Calculated properties

CrMg2Br6 [C2/m]; DFT-HSE06; theoretical minimum direct band gap 2.49 eV
HgSrSiS4 [Ama2]; DFT-HSE06; theoretical minimum direct band gap 3.33 eV; theoretical SOC-corrected band gap 2.93 eV; theoretical minimum direct band gap with spin-orbit coupling 3.31 eV
MoNaO2 [C2/m]; DFT-HSE06; theoretical minimum direct band gap 1.85 eV; density ρ 5.76 g/cc; energy above the convex hull of competing phases 73 meV per atom
C13H15ClN2O6 [P21]; DFT-HSE06; theoretical minimum direct band gap 2.97 eV; theoretical SOC-corrected band gap 2.97 eV
HfTiO4 [P-1]; DFT-HSE06; theoretical minimum direct band gap 5.05 eV; theoretical SOC-corrected band gap 4.91 eV [experimental value: HfTiO4 (orthorhombic, Pbcn): optical gap 3.42 eV (nanostructure, nanocrystalline sputtered film, allowed indirect transition, optical transmission)]
PdAsO4·H2O [C2/c]; DFT-HSE06; theoretical minimum direct band gap 2.84 eV
C14H12MnN6O6 [P21/c]; r²SCAN+rVV10; theoretical minimum direct band gap 1.38 eV
RuTiYO6 [P-31c]; DFT-HSE06; theoretical minimum direct band gap 2.62 eV
Rb2SrZrSe4 [P2/m]; r²SCAN+rVV10; theoretical minimum direct band gap 1.11 eV
AlGeS [R-3m]; DFT-HSE06; theoretical minimum direct band gap 1.01 eV; theoretical SOC-corrected band gap 0.86 eV; density ρ 3.06 g/cc; energy above the convex hull of competing phases 64 meV per atom
GaErS3 [Ama2]; DFT-HSE06 (remark: 4f levels left out); theoretical minimum direct band gap 2.88 eV; theoretical SOC-corrected band gap 2.86 eV
In2MnO5 [Pnma]; DFT-HSE06; theoretical minimum direct band gap 2.63 eV
Rb3Al2(PO4)3 [Cmc21]; DFT-HSE06; theoretical minimum direct band gap 6.28 eV; theoretical SOC-corrected band gap 6.28 eV
K4P2O6·4H2O [Cc]; DFT-HSE06; theoretical minimum direct band gap 6.14 eV; theoretical SOC-corrected band gap 6.01 eV
AgCd3InS5 [P1]; DFT-HSE06; theoretical minimum direct band gap 1.82 eV; theoretical SOC-corrected band gap 1.81 eV
Cu3AuF8 [P-1]; DFT-HSE06; theoretical minimum direct band gap 3.02 eV; theoretical SOC-corrected band gap 2.79 eV